DFT results

Calculations on Lu₂ZnSe₄ in P6₃mc, No. 186 with r²SCAN yield a formation energy of -1.71 eV/atom. Calculations on WNi₆Pt₅ in Immm, No. 71 with r²SCAN yield a sizes of spin moments (with spin-orbit coupling, Ni) of 0.37 μB and a net spin moment (with spin-orbit coupling) of 2.65 μB per formula unit. Calculations on CaY₂S₄ in Pnma, No. 62 with r²SCAN yield a mean on site force constant (Ca) of 66 N/m, a mean on site force constant (Y) of 139 N/m and a mean on site force constant (S) of 104 N/m. Calculations on Sr₃Mn₂O₅Cl₂ in I4/mmm, No. 139 with r2SCAN+U yield a volume of 15.5 Å³/atom. Calculations on the (20-1) surface of Cu2TiTe3 in C2/m with r²SCAN yield an adsorption energy of whole NH3 in r2SCAN of -0.90 eV. Calculations on B₄NP₂As in Pmm2, No. 25 with r²SCAN yield a formation energy of -0.19 eV/atom. With r²SCAN, we obtain for the (0001) Sc₂Al surface in P6₃/mmc, No. 194 (top layer ScAl, then Sc and, on the other side, top layer Sc, then ScAl) a mean surface energy of 1.48 J/m² and a mean tensile surface stress averaged over directions of 0.9 N/m. With r2SCAN+U, we obtain for AlVO₃ in P2₁/m, No. 11 a magnetic moment of 0.00 μB/atom. With r²SCAN, we obtain for ordered BaHf₀.₅Zr₀.₅O₃ in Fm-3m, No. 225 a mean Bader charge (Ba) of 1.58 e, a mean Bader charge (Hf) of 2.68 e, a mean Bader charge (Zr) of 2.65 e and a mean Bader charge (O) of -1.41 e. With r2SCAN+rVV10, we obtain for At2Br in C2 a mean Bader basin volume (At) of 44.1 Å³ and a mean Bader basin volume (Br) of 36.7 Å³. Calculations on Y₃Pt₅Si in Imma, No. 74 with r²SCAN yield a mean Bader charge (Y) of 1.82 e, a mean Bader charge (Pt) of -1.29 e and a mean Bader charge (Si) of 1.02 e. Calculations on ordered ZnGeAs₁.₅P₀.₅ in C2, No. 5 with r²SCAN yield a highest polar longitudinal frequency of 367 cm-1. With TM, we obtain for Ba₂CaSiO₅ in P-42m, No. 111 (remark: doubtful) a hole mass (harmonic mean over directions) of 1.020 m_e. Calculations on Sr3PbTe4 in P4/mmm with r2SCAN+rVV10 yield a formation energy of -1.64 eV/atom. Calculations on Li2TiSnO2(AsO4)2 in P21/m with r2SCAN+rVV10 (remark: or more) yield an electron mass in the heaviest direction of 50 mₑ. With r2SCAN with HSE06 band edges, we obtain for La at the Sr position in Sr₂Bi₂O₇ in Imma, No. 74 (4a site at x = 0, y = 0, z = 0, in equilibrium with the competing phases the host would decompose into) (remark: further charges may be stable; Its formation energy is below zero at every Fermi level, so either the crystal takes up this defect in bulk, or a competing phase that would limit it isn't listed) a formation energy with Fermi level in mid gap of -1.17 eV.